DFT results

Calculations on the HfNi2Ga–H-terminated diamond(111) interface with r²SCAN yield an areal energy density of the interface of 0.59 J m-2. Calculations on the ZrOs2–Si(111) interface with r²SCAN yield an areal energy density of the interface of 0.06 J m-2. With r²SCAN, we obtain for the Er3Si5–3C-SiC(110) interface an areal energy density of the interface of 1.58 J m-2. With r²SCAN, we obtain for ErAu on AlGaN2(000-1) an areal energy density of the interface of 0.53 J m-2.